First-principles data

* Sr2Sn3O8 (P63mc), at 600 K: DFT (r2SCAN) lattice thermal conductivity (a) 2.8 W/(m K), lattice thermal conductivity (b) 2.8 W/(m K), lattice thermal conductivity (c) 2.0 W/(m K)
* CuZn2MnSe4 (I-42m, No. 121), at 300 K: DFT (r2SCAN) (remark: metallic, and in good metals electrons carry most of the heat; the lattice part leaves out scattering by electrons, so may be too high) lattice thermal conductivity (a) 9.1 W/(m K), lattice thermal conductivity (b) 9.1 W/(m K), lattice thermal conductivity (c) 10 W/(m K)
* SrCaLaBiO6 (Pc, No. 7), at 300 K: DFT (r2SCAN) lattice thermal conductivity 2.4 W/(m K), isotopically pure lattice thermal conductivity 2.4 W/(m K), lattice thermal conductivity in 100 nm grains 1.7 W/(m K), lattice thermal diffusivity 1.0 mm²/s, isochoric heat capacity 2.32 MJ/(m³ K), heat capacity weighted anharmonic linewidth percent of frequency 3.5
* Sr5Mn5O13 (P4/m, No. 83), at 300 K: r2SCAN+U lattice thermal conductivity (a) 3.6 W/(m K), lattice thermal conductivity (b) 3.6 W/(m K), lattice thermal conductivity (c) 5.2 W/(m K)
* USb2O6 (C2/m, No. 12), at 300 K: r2SCAN+rVV10 lattice thermal conductivity (a) 4.0 W/(m K), lattice thermal conductivity (b) 9.3 W/(m K), lattice thermal conductivity (c) 2.2 W/(m K)
* SrAgAs (P-62m, No. 189), at 300 K: DFT (r2SCAN) (remark: metallic, and in good metals electrons carry most of the heat; the lattice part leaves out scattering by electrons, so may be too high) lattice thermal conductivity 0.94 W/(m K), isotopically pure lattice thermal conductivity 0.94 W/(m K), lattice thermal conductivity in 100 nm grains 0.80 W/(m K), lattice thermal diffusivity 0.55 mm²/s, isochoric heat capacity 1.69 MJ/(m³ K), heat capacity weighted anharmonic linewidth percent of frequency 5.2
* Ag2CdSnTe3S (Cm, No. 8), at 300 K: r2SCAN+rVV10 lattice thermal conductivity 0.70 W/(m K), isotopically pure lattice thermal conductivity 0.71 W/(m K), lattice thermal conductivity in 100 nm grains 0.52 W/(m K), lattice thermal diffusivity 0.54 mm²/s, isochoric heat capacity 1.30 MJ/(m³ K), heat capacity weighted anharmonic linewidth percent of frequency 6.3
* CoMn4O8 (C2/m, No. 12), at 300 K: r2SCAN+U lattice thermal conductivity 10 W/(m K), isotopically pure lattice thermal conductivity 11 W/(m K), lattice thermal conductivity in 100 nm grains 7.4 W/(m K), lattice thermal diffusivity 3.9 mm²/s, isochoric heat capacity 2.67 MJ/(m³ K), heat capacity weighted anharmonic linewidth percent of frequency 1.4
* PdCr2O6 (Pnnm), at 600 K: r2SCAN+U lattice thermal conductivity 13 W/(m K), isotopically pure lattice thermal conductivity 13 W/(m K), lattice thermal conductivity in 100 nm grains 8.4 W/(m K), lattice thermal diffusivity 3.4 mm²/s, isochoric heat capacity 3.67 MJ/(m³ K), heat capacity weighted anharmonic linewidth percent of frequency 1.5
* CaSc2O4 (Cmcm, No. 63), at 600 K: DFT (r2SCAN) lattice thermal conductivity 5.2 W/(m K), isotopically pure lattice thermal conductivity 5.3 W/(m K), lattice thermal conductivity in 100 nm grains 4.4 W/(m K), lattice thermal diffusivity 1.6 mm²/s, isochoric heat capacity 3.28 MJ/(m³ K), heat capacity weighted anharmonic linewidth percent of frequency 3.7
* YbBi2O4I (P4/mmm, No. 123), at 300 K: DFT (r2SCAN) lattice thermal conductivity (a) 8.2 W/(m K), lattice thermal conductivity (b) 8.2 W/(m K), lattice thermal conductivity (c) 1.5 W/(m K)
* La3FeAlS7 (P63, No. 173), at 300 K: DFT (r2SCAN) lattice thermal conductivity 0.93 W/(m K), isotopically pure lattice thermal conductivity 0.94 W/(m K), lattice thermal conductivity in 100 nm grains 0.76 W/(m K), lattice thermal diffusivity 0.56 mm²/s, isochoric heat capacity 1.66 MJ/(m³ K), heat capacity weighted anharmonic linewidth percent of frequency 5.1
* Cs3Sr2PaS6 (C2/m, No. 12), at 300 K: r2SCAN+rVV10 lattice thermal conductivity (a) 2.0 W/(m K), lattice thermal conductivity (b) 1.7 W/(m K), lattice thermal conductivity (c) 1.7 W/(m K)
* W2SeS3 (P-6m2, No. 187), at 300 K: r2SCAN+rVV10 lattice thermal conductivity 100 W/(m K), isotopically pure lattice thermal conductivity 130 W/(m K), lattice thermal conductivity in 100 nm grains 27 W/(m K), lattice thermal diffusivity 53 mm²/s, isochoric heat capacity 1.92 MJ/(m³ K), heat capacity weighted anharmonic linewidth percent of frequency 0.15
* huntite-type TmAl3(BO3)4, at 300 K: DFT (r2SCAN) lattice thermal conductivity (a) 9.2 W/(m K), lattice thermal conductivity (b) 9.2 W/(m K), lattice thermal conductivity (c) 9.6 W/(m K)
* CaB2S4 (Cccm, No. 66), at 600 K: DFT (r2SCAN) lattice thermal conductivity 4.5 W/(m K), isotopically pure lattice thermal conductivity 4.6 W/(m K), lattice thermal conductivity in 100 nm grains 3.7 W/(m K), lattice thermal diffusivity 2.1 mm²/s, isochoric heat capacity 2.13 MJ/(m³ K), heat capacity weighted anharmonic linewidth percent of frequency 2.5
* Hf3Ni4Bi2Sb2 (I-42m), at 600 K: DFT (r2SCAN) lattice thermal conductivity (a) 3.8 W/(m K), lattice thermal conductivity (b) 3.8 W/(m K), lattice thermal conductivity (c) 3.8 W/(m K)
* K4ZrTe4 (P42/nmc, No. 137), at 300 K: r2SCAN+rVV10 lattice thermal conductivity (a) 0.55 W/(m K), lattice thermal conductivity (b) 0.55 W/(m K), lattice thermal conductivity (c) 0.42 W/(m K)
* NiSn(PO4)2 (P21/m, No. 11), at 600 K: r2SCAN+U lattice thermal conductivity 3.6 W/(m K), isotopically pure lattice thermal conductivity 3.6 W/(m K), lattice thermal conductivity in 100 nm grains 2.7 W/(m K), lattice thermal diffusivity 1.2 mm²/s, isochoric heat capacity 3.09 MJ/(m³ K), heat capacity weighted anharmonic linewidth percent of frequency 3.2
* CuAl2O4 (I41/amd), at 300 K: DFT (r2SCAN) lattice thermal conductivity 6.2 W/(m K), isotopically pure lattice thermal conductivity 6.2 W/(m K), lattice thermal conductivity in 100 nm grains 4.8 W/(m K), lattice thermal diffusivity 2.0 mm²/s, isochoric heat capacity 3.08 MJ/(m³ K), heat capacity weighted anharmonic linewidth percent of frequency 2.6
* YBi2O4Cl (P4/mmm, No. 123), at 600 K: DFT (r2SCAN) lattice thermal conductivity (a) 5.0 W/(m K), lattice thermal conductivity (b) 5.0 W/(m K), lattice thermal conductivity (c) 0.72 W/(m K)
* alpha-Li7VN4, at 300 K: DFT (r2SCAN) lattice thermal conductivity 5.7 W/(m K), isotopically pure lattice thermal conductivity 5.8 W/(m K), lattice thermal conductivity in 100 nm grains 4.6 W/(m K), lattice thermal diffusivity 1.8 mm²/s, isochoric heat capacity 3.10 MJ/(m³ K), heat capacity weighted anharmonic linewidth percent of frequency 3.3
* Ti2Rh (I4/mmm, No. 139), at 600 K: DFT (r2SCAN) (remark: metallic, and in good metals electrons carry most of the heat; by r2SCAN, their part is 75 W/(m K) at 300 K; the lattice part leaves out scattering by electrons, so may be too high) lattice thermal conductivity 14 W/(m K), isotopically pure lattice thermal conductivity 15 W/(m K), lattice thermal conductivity in 100 nm grains 11 W/(m K), lattice thermal diffusivity 5.2 mm²/s, isochoric heat capacity 2.66 MJ/(m³ K), heat capacity weighted anharmonic linewidth percent of frequency 0.66
* Sr3B2Se6 (C2/c), at 300 K: r2SCAN+rVV10 lattice thermal conductivity (a) 1.4 W/(m K), lattice thermal conductivity (b) 1.2 W/(m K), lattice thermal conductivity (c) 1.0 W/(m K)
* HfZrON2 (I4mm, No. 107), at 600 K: DFT (r2SCAN) lattice thermal conductivity (a) 11 W/(m K), lattice thermal conductivity (b) 11 W/(m K), lattice thermal conductivity (c) 6.3 W/(m K)
* MgFeIrO6 (P-31c, No. 163), at 600 K: r2SCAN+U (remark: metallic, and in good metals electrons carry most of the heat; the lattice part leaves out scattering by electrons, so may be too high) lattice thermal conductivity 2.8 W/(m K), isotopically pure lattice thermal conductivity 2.8 W/(m K), lattice thermal conductivity in 100 nm grains 2.3 W/(m K), lattice thermal diffusivity 0.76 mm²/s, isochoric heat capacity 3.70 MJ/(m³ K), heat capacity weighted anharmonic linewidth percent of frequency 4.0
* Mg5SeS4 (I4/mmm, No. 139), at 600 K: DFT (r2SCAN) lattice thermal conductivity (a) 4.0 W/(m K), lattice thermal conductivity (b) 4.0 W/(m K), lattice thermal conductivity (c) 3.0 W/(m K)
* HgAs2O6 (P-31m, No. 162), at 600 K: DFT (r2SCAN) lattice thermal conductivity (a) 5.6 W/(m K), lattice thermal conductivity (b) 5.6 W/(m K), lattice thermal conductivity (c) 1.9 W/(m K)
* SrTiGe2O7 (C2), at 600 K: DFT (r2SCAN) lattice thermal conductivity 2.1 W/(m K), isotopically pure lattice thermal conductivity 2.1 W/(m K), lattice thermal conductivity in 100 nm grains 1.9 W/(m K), lattice thermal diffusivity 0.71 mm²/s, isochoric heat capacity 2.95 MJ/(m³ K), heat capacity weighted anharmonic linewidth percent of frequency 5.7
* Cs2La2PaSe6 (C2/m, No. 12), at 300 K: r2SCAN+rVV10 lattice thermal conductivity (a) 1.7 W/(m K), lattice thermal conductivity (b) 1.5 W/(m K), lattice thermal conductivity (c) 0.97 W/(m K)
* CuNb(PO4)2 (P21/m, No. 11), at 600 K: DFT (r2SCAN) lattice thermal conductivity 1.8 W/(m K), isotopically pure lattice thermal conductivity 1.8 W/(m K), lattice thermal conductivity in 100 nm grains 1.6 W/(m K), lattice thermal diffusivity 0.64 mm²/s, isochoric heat capacity 2.88 MJ/(m³ K), heat capacity weighted anharmonic linewidth percent of frequency 5.2
* Ba4Sb2O (I4mm, No. 107), at 300 K: r2SCAN+rVV10 lattice thermal conductivity 1.3 W/(m K), isotopically pure lattice thermal conductivity 1.3 W/(m K), lattice thermal conductivity in 100 nm grains 0.96 W/(m K), lattice thermal diffusivity 1.2 mm²/s, isochoric heat capacity 1.12 MJ/(m³ K), heat capacity weighted anharmonic linewidth percent of frequency 3.6